| Compound | Symmetry | Functional | Result |
|---|---|---|---|
| WMo₃ | Immm | DFT-LDA | unit cell volume 121.9 Å³; number of formula units Z 2 |
| MgTaRuIr | F-43m | DFT-LDA | unit cell volume 235.8 Å³; number of formula units Z 4 |
| C₈H₇BrO₂Ru | P-1 | vdW-DF2 | volume of the unit cell 476.1 Å³; number of atoms in the cell 38; volume per atom 12.53 Å³ |
| MgZn₃Se₄ | Cm | GGA-PBE | volume of the conventional unit cell 391.6 Å³; number of formula units Z 2 |
| Sc₄PtTe | P2₁/m | r²SCAN | volume of the conventional unit cell (Z = 2) 263.2 Å³ |
| Na3BaSr2P3 | Amm2 | MACE-MPA-0 (machine-learned potential) | cell volume (18 atoms) 478.6 Å³ |
| lanthanum metaborate | P6₃ | r²SCAN | cell volume (Z = 2) 181.0 Å³ |
| KTl₂UCl₈ | P2/m | r2SCAN+rVV10 | unit cell volume 392.0 Å³; number of atoms in the cell 12 |